SiN0.075 glass (2.264 g/cm3)
functional: r2SCAN+rVV10
remark: a learned potential made the glass
harmonic heat capacity (500 K): 0.839 J/(g K)
harmonic heat capacity (600 K): 0.862 J/(g K)

Pt3PdSi2 (space group #26)
functional: DFT-r2SCAN
field gradient Vzz (Pd): -2.44 ×10²¹ V/m²
quadrupole coupling size (Pd): 38.9 MHz
highest NQR line (Pd): 11.4 MHz

CsKB2H8 (space group #166)
functional: r2SCAN shifted to the HSE06 gap
onset of direct absorption at 1 per μm: 7.20 eV
calculated onset above band gap: 0.22 eV
onset of direct absorption at 10 per μm: 7.33 eV
direct absorption at 589 nm: 0.00 per μm
efficiency of an ideal solar cell 0.5 μm thick by direct absorption: 0.0 %

TiMoP (space group Pmmn)
functional: MACE-MPA-0 (machine-learned potential)
remark: doubtful: it relaxed to a cell whose proportions differ from the given one's by over 8%
lowest optical phonon at the zone centre (negative if imaginary): 131.8 cm⁻¹

InZnAgTe3 (space group #8), Fe_Zn, at the defect's most favorable μ limit
functional: r2SCAN+rVV10 with HSE06 band edges
formation energy with Fermi level at valence band top (charge +1): 0.46 eV
formation energy with Fermi level at valence band top (charge 0): 0.41 eV
formation energy with Fermi level at valence band top (charge -1): 1.30 eV

(1 0 0)-oriented Ni2Co3Fe2 surface (space group #12), t_film = 11.5 Å
functional: TM
density of states within about 0.2 eV of the Fermi level: 0.845 states/eV per atom
spin polarisation near the Fermi level: -61.02 %
largest spin moment on one atom: 3.037 μB

Mn6Ca3SI17 (space group #8)
functional: r2SCAN+rVV10
lattice constant a: 15.74 Å
lattice constant b: 12.51 Å
lattice constant c: 9.995 Å

FeCoS4 (space group #10)
functional: DFT-r2SCAN
magnetic moment: 0.17 μB/atom

IrHoSi3 (space group #107)
functional: r2SCAN + SOC
remark: The undoped crystal's own electrons and holes change the coefficient by 10 μV/K or more up to 10²¹ per cm³ at 300 K, up to 10²¹ at 600 K and up to 10²¹ at 900 K, and the second set's often at heavier doping and lower temperature too. Those values hang on the overlap, and on giving electrons and holes the same relaxation time. In the DFT code and without spin-orbit coupling, HSE06 gives these bands no gap
undoped Seebeck coefficient with scattering by density of states (300 K): 7 μV/K
undoped Seebeck coefficient with scattering by density of states (600 K): 10 μV/K
undoped Seebeck coefficient with scattering by density of states (900 K): 14 μV/K

hexagonal lithium zinc antimonide
functional: DFT-r2SCAN
bulk modulus: 51 GPa

InGaZnO4 glass, Pb_In
functional: DFT-HSE06
remark: this method failed its lab check; a learned potential made the glass
standard deviation over sites of the transition level above valence band (+1/0): 0.33 eV
standard deviation over sites of the transition level above valence band (0/-1): 0.34 eV
standard deviation over sites of the transition level above valence band (+1/-1): 0.31 eV

KBC9N3F5 (space group #14)
functional: DFT-r2SCAN
electron density of states mass: 1.4 m_e
effective density of conduction states at 300 K: 4.2e+19 per cm³
distance to the next conduction band: 0.07 eV
hole density of states mass: 18 m_e
effective density of valence states at 300 K: 1.9e+21 per cm³
distance to the next valence band: 0.00 eV